| Compound | Symmetry | Method | Remark | Result |
|---|---|---|---|---|
| RbNaPb2Sb2 | Cm | DFT (PBEsol) | - | unit cell volume 428.1 Å³; number of formula units Z 2 |
| antimony pentafluoride | No. 194 | r2SCAN+D3(BJ) | doubtful | unit cell volume (Z = 2) 188.2 Å³ |
| TiIrPdCu intermetallic | No. 216 | hybrid DFT (HSE06) | - | unit-cell volume (16 atoms) 222.8 Å³ |
| Ca5CrSe6 | C2/m | hybrid DFT (HSE06) | - | unit cell volume 603.6 Å³; number of atoms in the cell 24; volume per atom 25.15 Å³ |